DFT results

When monoclinic CdSn2I6 in C2/m, No. 12 (-0.5% uniaxial strain along [100]) is calculated with r²SCAN+rVV10, the minimum optical phonon frequency ω_min at the Γ point (imaginary modes negative) is 20.47 1/cm.